{"formula": "Sr3Mn2CmO8", "sg": "Amm2", "xc": "HSE06", "calculated gap of one spin [eV]": 4.10}
{"formula": "CuNi2Fe3(PO4)6", "sg": "R3", "xc": "HSE06", "calculated gap of one spin [eV]": 3.54}
{"formula": "K4NaF6", "sg": "R-3c, no. 167", "xc": "HSE06", "calculated gap of one spin [eV]": 9.06}
{"formula": "Cs2Li2SrF7", "sg": "C2/m, no. 12", "xc": "HSE06", "calculated gap of one spin [eV]": 8.74}
{"formula": "K2AgPdF6", "sg": "Fm-3m", "xc": "HSE06", "calculated gap of one spin [eV]": 3.35}
{"formula": "Sn4(PO4)3", "sg": "R3c, no. 161", "xc": "HSE06", "calculated gap of one spin [eV]": 5.05}
{"formula": "Eu5V3O7S6", "sg": "Pmmn, no. 59", "xc": "HSE06", "calculated gap of one spin [eV]": 2.18}